Computed values

face-centered cubic Pt(111) on a rhombohedral BaTiF6(11-20) substrate | r²SCAN+rVV10 with HSE06 band edges (remark: this method failed a lab check: a barrier's change between two metals on one substrate) | n-type barrier height 1.41 eV | p-type barrier height 5.23 eV
full-Heusler Co2MnGe(111) on a rhombohedral RbErS2(0001) substrate | r²SCAN+rVV10 with HSE06 band edges (remark: this method failed a lab check: a barrier's change between two metals on one substrate; 4f levels left out) | n-type barrier height 2.89 eV | p-type barrier height 0.28 eV
body-centered cubic Nb(110) on an orthorhombic TaVO5(100) substrate | r²SCAN+rVV10 with HSE06 band edges (remark: this method failed a lab check: a barrier's change between two metals on one substrate) | n-type barrier height 0.0916 eV | p-type barrier height 3.41 eV
RhSi on AlN(0001) | r²SCAN with HSE06 band edges (remark: this method failed its lab check) | n-type barrier height 2.68 eV | p-type barrier height 2.93 eV
TiOs/β-Ga2O3(100) contact | r²SCAN with HSE06 band edges (remark: this method failed its lab check) | n-type barrier height 0.01 eV | p-type barrier height 4.17 eV
monolayer phosphorene on Pt(100) | r²SCAN+rVV10 with HSE06 band edges (remark: this method failed a lab check: a barrier's change between two contacts, against spectra) | n-type barrier height 0.301 eV | p-type barrier height 1.216 eV
MgCu2/diamond(100) contact | r²SCAN with HSE06 band edges (remark: this method failed its lab check) | n-type barrier height 4.26 eV | p-type barrier height 1.03 eV
rock-salt NbN(100) on a trigonal CdAs2O6(10-10) substrate | r²SCAN+rVV10 with HSE06 band edges (remark: this method failed a lab check: a barrier's change between two metals on one substrate) | n-type barrier height 0.31 eV | p-type barrier height 3.91 eV
tetragonal Ta5Si3(110) on an orthorhombic Rb2S3(110) substrate | r²SCAN+rVV10 with HSE06 band edges (remark: this method failed a lab check: a barrier's change between two metals on one substrate) | n-type barrier height 1.84 eV | p-type barrier height 0.558 eV
cubic Co2MnSi(110) on a cubic Cu3TaSe4(110) substrate | r²SCAN+rVV10 with HSE06 band edges (remark: this method failed a lab check: a barrier's change between two metals on one substrate) | n-type barrier height 1.15 eV | p-type barrier height 1.24 eV
single-layer WS2 with an a-Al2O3 overlayer | r²SCAN with hybrid band edges (remark: a learned potential made the glass; this method failed its lab check) | conduction band offset (barrier for electrons) 1.828 eV | valence band offset (barrier for holes) 3.332 eV
hexagonal Tc(10-10) on a cubic CsH(100) substrate | r²SCAN+rVV10 with HSE06 band edges (remark: this method failed a lab check: a barrier's change between two metals on one substrate) | n-type barrier height 0.266 eV | p-type barrier height 2.96 eV
monoclinic TaSb2(10-1) on a rhombohedral YI3(0001) substrate | r²SCAN+rVV10 with HSE06 band edges (remark: this method failed a lab check: a barrier's change between two metals on one substrate) | n-type barrier height 1.42 eV | p-type barrier height 1.96 eV
single-layer GaSe/MoSi2(110) | r²SCAN+rVV10 with HSE06 band edges (remark: this method failed a lab check: a barrier's change between two contacts, against spectra) | n-type barrier height 0.595 eV | p-type barrier height 2.39 eV
TaSn2 on GaAs(110) | r²SCAN with HSE06 band edges (remark: this method failed its lab check) | n-type barrier height 0.97 eV | p-type barrier height 0.26 eV
413 MAX phase AlTi4N3(0001) on an orthorhombic Zn2SnO4(011) [spinel (111)] substrate, coincidence cell 2 | r²SCAN+rVV10 with HSE06 band edges (remark: this method failed a lab check: a barrier's change between two metals on one substrate) | n-type barrier height 0.0185 eV | p-type barrier height 2.80 eV